Simulation summary

r2SCAN predicts that AgIn3Sr2Zn4 in P-4m2 has an absorption of a small sphere in water (400 to 700 nm) of 21 μm²/μm³ and an absorption of a small sphere in water (700 to 1350 nm) of 5.4 μm²/μm³.
r2SCAN predicts that AlNiYb in P-62m has an absorption of a small sphere in water (400 to 700 nm) of 19 μm²/μm³ and an absorption of a small sphere in water (700 to 1350 nm) of 5.1 μm²/μm³.
r2SCAN predicts that Fe4MnTi3 in P4/mmm has an absorption of a small sphere in water (400 to 700 nm) of 12 μm²/μm³ and an absorption of a small sphere in water (700 to 1350 nm) of 5.8 μm²/μm³.
r2SCAN gives Be2H8NaPu in P-3 an absorption of a small sphere in water (400 to 700 nm) of 2.3 μm²/μm³ and an absorption of a small sphere in water (700 to 1350 nm) of 3.4 μm²/μm³.
r2SCAN predicts that Ca2Mg in I4/mmm has an absorption of a small sphere in water (400 to 700 nm) of 54 μm²/μm³ and an absorption of a small sphere in water (700 to 1350 nm) of 4.8 μm²/μm³.
r2SCAN+U gives Ba2CuO6Os in I4/mmm an absorption of a small sphere in water (400 to 700 nm) of 6.3 μm²/μm³ and an absorption of a small sphere in water (700 to 1350 nm) of 0.72 μm²/μm³.
r2SCAN predicts that YRh4B4 in P42/n has an absorption of a small sphere in water (400 to 700 nm) of 13 μm²/μm³ and an absorption of a small sphere in water (700 to 1350 nm) of 4.6 μm²/μm³.
r2SCAN gives AgAu4BaMg2 in R-3m an absorption of a small sphere in water (400 to 700 nm) of 19 μm²/μm³ and an absorption of a small sphere in water (700 to 1350 nm) of 3.5 μm²/μm³.
r2SCAN predicts that Ta4In in C2/m has an absorption of a small sphere in water (400 to 700 nm) of 12 μm²/μm³ and an absorption of a small sphere in water (700 to 1350 nm) of 4.3 μm²/μm³.
r2SCAN predicts that Au3Ba2Mg in Fmmm has an absorption of a small sphere in water (400 to 700 nm) of 36 μm²/μm³ and an absorption of a small sphere in water (700 to 1350 nm) of 8.7 μm²/μm³.
r2SCAN+rVV10 gives Cs3S6Th2Y in C2/m an absorption of a small sphere in water (400 to 700 nm) of 5.9 μm²/μm³ and an absorption of a small sphere in water (700 to 1350 nm) of 16 μm²/μm³.
r2SCAN+rVV10 gives Ba2GeNSn in P2_1/m an absorption of a small sphere in water (400 to 700 nm) of 15 μm²/μm³ and an absorption of a small sphere in water (700 to 1350 nm) of 5.0 μm²/μm³.
r2SCAN gives Co3FeZr2 in R-3m an absorption of a small sphere in water (400 to 700 nm) of 11 μm²/μm³ and an absorption of a small sphere in water (700 to 1350 nm) of 3.6 μm²/μm³.
r2SCAN+rVV10 predicts that La2SSb in R-3m has an absorption of a small sphere in water (400 to 700 nm) of 13 μm²/μm³ and an absorption of a small sphere in water (700 to 1350 nm) of 14 μm²/μm³.
r2SCAN predicts that L10 MnIr in P4/mmm has an absorption of a small sphere in water (400 to 700 nm) of 5.9 μm²/μm³ and an absorption of a small sphere in water (700 to 1350 nm) of 3.1 μm²/μm³.
r2SCAN predicts that MgCrAu6 in P4/mmm has an absorption of a small sphere in water (400 to 700 nm) of 24 μm²/μm³ and an absorption of a small sphere in water (700 to 1350 nm) of 3.1 μm²/μm³.